Computed values

Formula, Symmetry, Case, Functional, Remark, Total magnetic moment per atom [Bohr magnetons per atom]
tetragonal PtPd4, I4/m, -, r2SCAN meta-GGA, -, 0.44
orthorhombic NbY3O7, C2221, -, r2SCAN meta-GGA, -, 0.00
triclinic Np3MgK2O12, P-1, -, r2SCAN+U, -, 0.06
RuCo5, Cmmm, -, HISS, doubtful: the cell isn't fully relaxed, 2.00
orthorhombic CoFe3Mn(010) surface, Imm2, 5.2-Å-thick slab, HSEsol, doubtful: the result may owe much to the strain of another method's geometry, 2.91
KGdF4, Pnma, -, r2SCAN meta-GGA, -, 1.17
tetragonal VZr5Sb2, I4/mcm, -, r2SCAN meta-GGA, -, 0.00
tetragonal Ni4Co, I4/m, -, r2SCAN meta-GGA, -, 0.96
tetragonal CuCoZr6, I4/mmm, -, r2SCAN meta-GGA, -, 0.13
CuNb2O6, Pbcn, -, r2SCAN+U, -, 0.00
orthorhombic Ni7PdPtFe3, Pmm2, -, r2SCAN meta-GGA, -, 1.30
rhombohedral ScMgNaTe3, R3m, -, r2SCAN meta-GGA, -, 0.00
orthorhombic ordered VPdGe0.5Si0.5, Pmc21, keeping the Ta2Pd2GeSi lattice, r2SCAN meta-GGA, -, 0.58
triclinic Co4Ir3(001) surface, P-1, 11.6-Å-thick slab, HSE06 hybrid DFT, "doubtful: the cells may be in different spin or electronic states, so their differences needn't come from the stated change", 1.61
Rb2U3S6, C2/m, -, r2SCAN+rVV10, -, 0.73
orthorhombic Th2HTe3, Ibam, -, r2SCAN meta-GGA, the magnetic order is undecided, 0.17
NbNi6Si, Pm-3m, -, DFT (PBEsol), -, 0.00
cubic MoCuFr2Cl6, Fm-3m, -, r2SCAN+U+rVV10, -, 0.00
Mn5Te6, R-3, -, TM, -, 1.62
trigonal VZrBr6, P-31m, at p = 1.5 GPa, HSE06+D3(BJ), -, 0.00
tetragonal Ni2PtSc, P4/mmm, at p = 10 GPa, DFT (PBEsol), -, 0.07
Fe2SiO3Se, P21/c, -, r2SCAN+rVV10, -, 0.00
monoclinic Sr8PN2, C2/m, -, r2SCAN+rVV10, -, 0.08
orthorhombic Ga3ZnV12, Pmmm, -, r2SCAN meta-GGA, -, 0.48